Boltzmann equation in PET-MAD, on a structure that the potential relaxed and DFT didn't predicts that CuFSSr in P4/nmm, tetragonal (temperature: 300) has a MLIP-BTE average phonon linewidth normalized by frequency at 300 K of 10.3 %.